SrCa3SnSi (0001) surface in R-3m, rhombohedral
functional: the study of adsorption in HSE06+D4 (starting from r2SCAN's structures)
adsorption energy of O by HSE06+D4: -0.21 eV
adsorption energy of S by HSE06+D4: -1.88 eV
adsorption energy of O less that of S by HSE06+D4: 1.67 eV